{"compound": "tetragonal SrMnOsO4", "space_group": "I4mm, tetragonal", "method": "r²SCAN", "cell volume (Z = 2) [Å³]": 179.2}
{"compound": "tetragonal AgGa5Te8", "space_group": "P-42m, tetragonal", "method": "HSE06+D3", "unit-cell volume (14 atoms) [Å³]": 410.3, "volume per atom [Å³]": 29.31}
{"compound": "hexagonal Na2BC3N3", "space_group": "P-62m, hexagonal", "method": "r²SCAN", "conventional cell volume [Å³]": 125.9, "number of atoms in the cell": 9, "volume per atom [Å³]": 13.99}
{"compound": "tetragonal HfHgGa2", "space_group": "P4/mmm, tetragonal", "method": "MACE-MPA-0 (machine-learned potential)", "volume of the conventional unit cell [Å³]": 73.84, "number of atoms in the cell": 4, "volume per atom [Å³]": 18.46}
{"compound": "orthorhombic ordered PtGe0.5Si0.5", "space_group": "Pmma, orthorhombic", "method": "PET-OMAD-S (machine-learned potential)", "volume of the conventional unit cell (8 atoms) [Å³]": 120.8}
{"compound": "tetragonal CaRhNiPb2", "space_group": "I-4m2, tetragonal", "method": "HSE06", "cell volume (10 atoms) [Å³]": 223.0}
{"compound": "tetragonal Y3Os2Au", "space_group": "P4/mmm, tetragonal", "method": "PBEsol", "unit cell volume (6 atoms) [Å³]": 120.9}
{"compound": "Sc2Si", "space_group": "Pnma", "method": "r2SCAN+rVV10", "unit cell volume (Z = 4) [Å³]": 243.6, "volume per atom [Å³]": 20.30}
{"compound": "tetragonal NaTaF6", "space_group": "P42/mcm, tetragonal", "method": "PET-MAD-S 1.6 (machine-learned potential)", "volume of the unit cell (16 atoms) [Å³]": 218.4}
{"compound": "monoclinic HfNiSi4", "space_group": "P2/c, monoclinic", "method": "MACE-MPA-0 (machine-learned potential)", "cell volume [Å³]": 181.4, "number of atoms in the cell": 12, "volume per atom [Å³]": 15.12}
{"compound": "rhombohedral Ga2Al3NP4", "space_group": "R3m, rhombohedral", "method": "r²SCAN", "unit cell volume (hexagonal axes, 30 atoms) [Å³]": 547.2}
{"compound": "monoclinic Na2MgGeO4", "space_group": "Pc, monoclinic", "method": "r2SCANh", "volume of the unit cell (Z = 2) [Å³]": 211.8, "volume per atom [Å³]": 13.24}
{"compound": "monoclinic Mg4TeSeS2", "space_group": "Cm, monoclinic", "method": "r²SCAN", "conventional cell volume (16 atoms) [Å³]": 415.2, "volume per atom [Å³]": 25.95}
{"compound": "MgSe2", "space_group": "C2/m", "method": "PET-MAD-S 1.6 (machine-learned potential)", "conventional cell volume [Å³]": 147.3, "number of formula units Z": 2}
{"compound": "AuBiTe2", "space_group": "P3m1", "method": "PBEsol", "volume of the conventional unit cell [Å³]": 141.8, "number of formula units Z": 1}
{"compound": "monoclinic Sc4SeTe5", "space_group": "Cm, monoclinic", "method": "rev-vdW-DF2", "unit cell volume [Å³]": 564.4, "number of formula units Z": 2}
{"compound": "orthorhombic Ga", "space_group": "Cmcm, orthorhombic", "method": "PBEsol", "unit-cell volume [Å³]": 72.60, "number of atoms in the cell": 4}
{"compound": "rhombohedral CaCAs2", "space_group": "R-3m, rhombohedral", "method": "LDA", "volume of the conventional unit cell (hexagonal axes, 12 atoms) [Å³]": 337.5}
{"compound": "Fr2Tl2I3Br", "space_group": "Pm", "method": "r²SCAN", "volume of the unit cell (8 atoms) [Å³]": 402.2, "volume per atom [Å³]": 50.28}
{"compound": "tetragonal TlAuBi2", "space_group": "P4/mmm, tetragonal", "method": "SevenNet-0 (machine-learned potential)", "remark": "doubtful: it relaxed to a cell whose proportions differ from the given one's by over 8%", "unit cell volume (Z = 1) [Å³]": 114.9}
{"compound": "C14 SrMg2", "space_group": "P63/mmc, hexagonal", "method": "PBEsol", "volume of the unit cell (12 atoms) [Å³]": 365.3}
{"compound": "millerite (NiS)", "space_group": "R3m, rhombohedral", "method": "revPBE", "unit cell volume (hexagonal axes, Z = 9) [Å³]": 255.1}
{"compound": "alluaudite-type NaCo3(HAsO4)2(AsO4)", "method": "r2SCAN+U", "conventional cell volume [Å³]": 931.6, "number of atoms in the cell": 84, "volume per atom [Å³]": 11.09}
{"compound": "orthorhombic CsKMg2BiSb", "space_group": "Aem2, orthorhombic", "method": "PBEsol", "unit cell volume [Å³]": 1672, "number of atoms in the cell": 48}
{"compound": "orthorhombic TiRhCu2Ni2", "space_group": "Imm2, orthorhombic", "method": "HSE06", "conventional cell volume [Å³]": 146.3, "number of atoms in the cell": 12, "volume per atom [Å³]": 12.19}
{"compound": "rhombohedral Ag5In", "space_group": "R32, rhombohedral", "method": "HSE06", "cell volume (hexagonal axes) [Å³]": 329.2, "number of atoms in the cell": 18, "volume per atom [Å³]": 18.29}
{"compound": "monoclinic ScTa3O9", "space_group": "P21/m, monoclinic", "method": "r2SCAN+rVV10", "cell volume V [Å³]": 301.6, "number of atoms in the cell": 26}
{"compound": "triclinic Ca20Si8O33(CO3)3", "space_group": "P1, triclinic", "method": "BEEF-vdW", "unit cell volume [Å³]": 1014, "number of atoms in the cell": 73, "volume per atom [Å³]": 13.89}
{"compound": "orthorhombic HfTaGa", "space_group": "Fmmm, orthorhombic", "method": "r2SCAN+SOC", "volume of the conventional unit cell (Z = 8) [Å³]": 430.3, "volume per atom [Å³]": 17.93}
{"compound": "tetragonal La2PdSn", "space_group": "P4/mmm, tetragonal", "method": "PET-OMAD-S (machine-learned potential)", "conventional cell volume [Å³]": 104.3, "number of formula units Z": 1}
{"compound": "triclinic Sc2YInAl2N6", "space_group": "P1, triclinic", "method": "PET-OMAD-S (machine-learned potential)", "cell volume (Z = 1) [Å³]": 160.2, "volume per atom [Å³]": 13.35}
{"compound": "tetragonal BaAg2P2", "space_group": "I4/mmm, tetragonal", "method": "MACE-MPA-0 (machine-learned potential)", "volume of the unit cell [Å³]": 212.3, "number of formula units Z": 2, "volume per atom [Å³]": 21.23}